At the r²SCAN+rVV10 level, Ta2BCl2 (P-3m1) shows a net magnetization of 0.00 μB/atom.
According to HSE06, O6Sc2Te (P-31m) has a net magnetization of 0.00 μB/atom.
At the r2SCAN level, Ge2Zr3 (P4/mbm) shows a net magnetization of 0.00 μB/atom.
At the r2SCAN level, SnTeY (P4/nmm) shows a net magnetization of 0.00 μB/atom.